[DFT-r2SCAN] SiAs in P21/m: net moment per formula unit = 0.00 μB